Calculated properties

According to r2SCAN, monoclinic MgCr₃S₄ (magnesium chromium sulfide) (space group #15) has an energy above the convex hull of competing phases of 57 meV atom⁻¹. At the r2SCAN level, monoclinic BaGa₂MoS₆ (barium gallium molybdenum sulfide) (space group #7) shows an energy above the convex hull of competing phases of 50 meV atom⁻¹. At the r2SCAN level, orthorhombic Hf₂AlC (hafnium aluminum carbide) (space group #63) shows an energy above the convex hull of competing phases of 37 meV atom⁻¹ and a DOS at the Fermi level of 0.28 per eV per atom. At the r2SCAN+rVV10 level, Ga6GeAs4Se5 (space group C2) shows an energy above the convex hull of competing phases of 42 meV atom⁻¹. According to r2SCAN+U, Ba6Ni3Sc2IrO18 (space group R-3m) has an energy above the convex hull of competing phases of -17 meV atom⁻¹. At the r2SCAN level, triclinic ScZr₃N₅ (scandium zirconium nitride) (space group #2) shows an energy above the convex hull of competing phases of 15 meV atom⁻¹. At the r2SCAN level, monoclinic Cd₇CoCr₂₂S₄₀ (cadmium cobalt chromium sulfide) (space group #8) shows an energy above the convex hull of competing phases of 32 meV atom⁻¹. At the r2SCAN level, PbMg2O4 (space group Imma) (remark: with spin-orbit coupling) shows an energy above the convex hull of competing phases of 44 meV atom⁻¹. At the HSE06 level, tetragonal Li₃CuS₂ (lithium copper sulfide) (space group #122) shows an energy above the convex hull of competing phases of 6 meV atom⁻¹. At the r2SCAN+rVV10 level, Bi2Se3 (space group R-3c) (remark: with spin-orbit coupling) shows an energy above the convex hull of competing phases of 84 meV atom⁻¹.